Computed values

| formula | symmetry | functional | result |
|---|---|---|---|
| CsBe2PH2 | Cmcm | DFT-r2SCAN | mean Bader charge (Cs) 0.80 e; mean Bader charge (Be) 1.63 e; mean Bader charge (P) -2.31 e; mean Bader charge (H) -0.87 e |
| Na4PdU3N8 | C2/m | DFT-r2SCAN | mean Bader charge (Na) 0.85 e; mean Bader charge (Pd) 0.54 e; mean Bader charge (U) 2.47 e; mean Bader charge (N) -1.42 e |
| Ag3SiCl2F6 | C2/m | DFT-r2SCAN | mean Bader charge (Ag) 0.85 e; mean Bader charge (Si) 3.41 e; mean Bader charge (Cl) -0.44 e; mean Bader charge (F) -0.85 e |
| InVF6 | P-31c | r2SCAN+U | mean Bader charge (In) 2.25 e; mean Bader charge (V) 2.16 e; mean Bader charge (F) -0.73 e |
| CrNi5 | Cmmm | DFT-r2SCAN | mean Bader charge (Cr) 0.86 e; mean Bader charge (Ni) -0.17 e |
| MnPd4Al | C2/m | DFT-r2SCAN | mean Bader charge (Mn) 0.89 e; mean Bader charge (Pd) -0.71 e; mean Bader charge (Al) 1.96 e |
| MoPdPt4 | C2/m | DFT-r2SCAN | mean Bader charge (Mo) 1.24 e; mean Bader charge (Pd) 0.03 e; mean Bader charge (Pt) -0.32 e |
| WFe4Zn | F-43m | DFT-r2SCAN | mean Bader charge (W) 0.28 e; mean Bader charge (Fe) -0.11 e; mean Bader charge (Zn) 0.18 e |
| CaNi(SO4)2 | C2/m | r2SCAN+U | mean Bader charge (Ca) 1.70 e; mean Bader charge (Ni) 1.47 e; mean Bader charge (S) 4.10 e; mean Bader charge (O) -1.42 e |
| PdPtAgSn | F-43m | DFT-r2SCAN | mean Bader charge (Pd) -0.28 e; mean Bader charge (Pt) -0.73 e; mean Bader charge (Ag) 0.15 e; mean Bader charge (Sn) 0.87 e |
| RhPtB | Fdd2 | DFT-r2SCAN | mean Bader charge (Rh) -0.03 e; mean Bader charge (Pt) -0.22 e; mean Bader charge (B) 0.24 e |
| Ti2VPdN | P4/mmm | DFT-r2SCAN | mean Bader charge (Ti) 1.48 e; mean Bader charge (V) 1.00 e; mean Bader charge (Pd) -1.97 e; mean Bader charge (N) -1.98 e |
| Mo2Pt | C2/m | DFT-r2SCAN | mean Bader charge (Mo) 0.48 e; mean Bader charge (Pt) -0.95 e |
| NiPtO2 | R-3m | r2SCAN+U | mean Bader charge (Ni) 1.39 e; mean Bader charge (Pt) 0.62 e; mean Bader charge (O) -1.01 e |
| K2Na3LiI6 | C2/m | r2SCAN+rVV10 | mean Bader charge (K) 0.81 e; mean Bader charge (Na) 0.87 e; mean Bader charge (Li) 0.93 e; mean Bader charge (I) -0.86 e |
| SrN (strontium mononitride) | C2/m | DFT-r2SCAN | mean Bader charge (Sr) 1.36 e; mean Bader charge (N) -1.36 e |